{"formula": "defect chalcopyrite In2HgSe4", "xc": "r2SCAN+rVV10", "cell volume [Å³]": 399.7, "number of formula units Z": 2}
{"formula": "BaBC7", "sg": "P-6m2", "xc": "DFT-PBEsol", "unit cell volume (Z = 1) [Å³]": 115.3}
{"formula": "GaZnKAs2", "sg": "P3m1", "xc": "DFT (r2SCAN)", "unit cell volume [Å³]": 120.3, "number of formula units Z": 1}
{"formula": "C15 Al2Sr", "xc": "optB88-vdW", "cell volume V [Å³]": 571.4, "number of atoms in the cell": 24}
{"formula": "Ni3Sn4", "sg": "C2/m", "xc": "OFR2", "conventional cell volume (Z = 2) [Å³]": 244.9}
{"formula": "Bi2PdCs2", "sg": "Cmcm", "xc": "DFT (r2SCAN)", "volume of the conventional unit cell [Å³]": 837.5, "number of formula units Z": 4}
{"formula": "Sn2CdMgS4", "sg": "Amm2", "xc": "DFT-PBE", "unit cell volume [Å³]": 468.6, "number of atoms in the cell": 16}
{"formula": "HfTaAl3C4", "sg": "P-6m2", "xc": "SevenNet-l3i5 (machine-learned potential)", "volume of the unit cell [Å³]": 207.6, "number of formula units Z": 2}
{"formula": "Cs2CdV2O6Cl2", "sg": "Cm", "xc": "DFT (r2SCAN)", "cell volume (Z = 2) [Å³]": 550.7, "volume per atom [Å³]": 21.18}
{"formula": "Ti2ZrCa3O9", "sg": "P4/mmm", "xc": "DFT-PBE", "unit cell volume (Z = 1) [Å³]": 190.4}
{"formula": "NiPt2Ti", "sg": "I-4m2", "xc": "DFT (LDA)", "unit cell volume [Å³]": 108.1, "number of atoms in the cell": 8, "volume per atom [Å³]": 13.52}
{"formula": "Bi4SeS5", "sg": "P2_1/m", "xc": "r2SCAN+rVV10", "cell volume [Å³]": 511.8, "number of formula units Z": 2}
{"formula": "Hf2TiSe6", "sg": "C2/m", "xc": "r2SCAN+D3(BJ)", "conventional cell volume [Å³]": 433.3, "number of formula units Z": 2}
{"formula": "Hg2MgS3", "sg": "Immm", "xc": "hybrid DFT (HSE06)", "cell volume [Å³]": 240.0, "number of formula units Z": 2}
{"formula": "Na2LiInBr6", "sg": "R3", "xc": "DFT (r2SCAN)", "volume of the unit cell (hexagonal axes) [Å³]": 889.8, "number of atoms in the cell": 30}
{"formula": "Ga3B5N6Sb2", "sg": "Pm", "xc": "DFT (r2SCAN)", "remark": "doubtful: it relaxed to a cell whose proportions differ from the given one's by over 8%", "unit-cell volume (Z = 1) [Å³]": 228.5, "volume per atom [Å³]": 14.28}
{"formula": "Y2K5Si4O13F", "sg": "P2_1/m", "xc": "DFT (r2SCAN)", "volume of the conventional unit cell [Å³]": 741.5, "number of atoms in the cell": 50}
{"formula": "InMgBr2Cl", "sg": "P4/mmm", "xc": "SevenNet-0 (machine-learned potential)", "unit cell volume [Å³]": 143.1, "number of formula units Z": 1}
{"formula": "MnLa2Sb4", "sg": "P-4m2", "xc": "r2SCAN+rVV10", "volume of the unit cell [Å³]": 203.7, "number of formula units Z": 1}
{"formula": "AlPtNiMg", "sg": "F-43m", "xc": "DFT (r2SCAN)", "unit cell volume (Z = 4) [Å³]": 220.0, "volume per atom [Å³]": 13.75}
{"formula": "MgO", "sg": "Pm-3n", "xc": "PET-OMAD-S (machine-learned potential)", "volume of the conventional unit cell (Z = 6) [Å³]": 175.2}
{"formula": "Ge15Si2", "sg": "F-43m", "xc": "hybrid DFT (HSE06)", "conventional cell volume [Å³]": 3513, "number of atoms in the cell": 136, "volume per atom [Å³]": 25.83}
{"formula": "HfSn2SiS2Se6", "sg": "Cm", "xc": "r2SCAN+D3(BJ)", "volume of the unit cell [Å³]": 587.9, "number of atoms in the cell": 24, "volume per atom [Å³]": 24.49}
{"formula": "Mg5HgS2Se2Te2", "sg": "P1", "xc": "r2SCANh", "unit cell volume [Å³]": 329.9, "number of formula units Z": 1, "volume per atom [Å³]": 27.49}